{"formula": "Be3MnCoZn3", "sg": "P-4m2", "xc": "DFT (LDA)", "conventional cell volume (8 atoms) [Å³]": 81.98}
{"formula": "Ir2CoNi", "sg": "C2/m", "xc": "MACE-MPA-0 (machine-learned potential)", "conventional cell volume (8 atoms) [Å³]": 103.8, "volume per atom [Å³]": 12.98}
{"formula": "As4 Cd1 Mg1 Si2", "sg": "Ama2", "xc": "PET-MAD-S 1.6 (machine-learned potential)", "conventional cell volume [Å³]": 775.2, "number of atoms in the cell": 32}
{"formula": "B4 Cr1 V3", "sg": "Pmm2", "xc": "DFT-r2SCAN", "conventional cell volume [Å³]": 70.16, "number of atoms in the cell": 8, "volume per atom [Å³]": 8.770}
{"formula": "RhBO3", "sg": "R-3c", "xc": "DFT-r2SCAN", "conventional cell volume (hexagonal axes) [Å³]": 270.3, "number of atoms in the cell": 30, "volume per atom [Å³]": 9.010}
{"formula": "O6 Si2 Sn1", "sg": "C2", "xc": "SevenNet-l3i5 (machine-learned potential)", "conventional cell volume [Å³]": 265.9, "number of formula units Z": 2, "volume per atom [Å³]": 14.77}
{"formula": "BiP", "sg": "C2/m", "xc": "r2SCAN+rVV10", "conventional cell volume [Å³]": 216.7, "number of atoms in the cell": 8}
{"formula": "Hg3 S1 Se2", "sg": "Cm", "xc": "PET-OMAD-S+D3(BJ) (machine-learned potential)", "conventional cell volume (12 atoms) [Å³]": 320.9}
{"formula": "H1 S1 Sc1", "sg": "P-6m2", "xc": "DFT-PBEsol", "conventional cell volume (3 atoms) [Å³]": 36.03}
{"formula": "TiPd5Si", "sg": "P4/mmm", "xc": "DFT-PBEsol", "conventional cell volume (Z = 1) [Å³]": 102.7, "volume per atom [Å³]": 14.67}
{"formula": "Al1 Au1 Ga2 Ir2 Ti3", "sg": "Amm2", "xc": "DFT-PBEsol", "conventional cell volume (18 atoms) [Å³]": 273.3, "volume per atom [Å³]": 15.19}
{"formula": "Cs2Au2HfSe3S", "sg": "P1", "xc": "PET-OMAD-S (machine-learned potential)", "conventional cell volume [Å³]": 261.0, "number of formula units Z": 1}
{"formula": "Ga2ScInN4", "sg": "R3m", "xc": "PET-MAD-S 1.6+D3(BJ) (machine-learned potential)", "conventional cell volume (hexagonal axes) [Å³]": 252.5, "number of atoms in the cell": 24, "volume per atom [Å³]": 10.52}
{"formula": "Cd1 Mg2 S2 Se2 Zn1", "sg": "C2", "xc": "r2SCAN+D3(BJ)", "conventional cell volume [Å³]": 380.1, "number of formula units Z": 2}
{"formula": "CrB-type ScGa", "xc": "DFT-r2SCAN", "conventional cell volume [Å³]": 159.3, "number of formula units Z": 4}
{"formula": "Rh1 Sr5", "sg": "Pnma", "xc": "DFT-r2SCAN", "conventional cell volume [Å³]": 1043, "number of atoms in the cell": 24}